Calculated properties

compound & space group & method & remark & density of states N(E) averaged over approximately EF ± 0.4 eV [states/eV per atom] \\
\hline
CoNiFe2 & Imm2 & DFT-PBEsol & doubtful & 1.378 \\
monoclinic Ag1 Bi1 Zn1 & C2/m, No. 12 & DFT-r2SCAN & - & 0.237 \\